DFT results

crystal; symmetry; system; theory; result
GaMgIO6; P-31c; -; DFT-r2SCAN; "NN I–O separation 1.88 Å; NN Ga–O separation 1.97 Å; NN Mg–O separation 2.16 Å"
Pm4Si3; I-43d; (332) surface; DFT-r2SCAN; surface energy per unit area 1.24 J m⁻²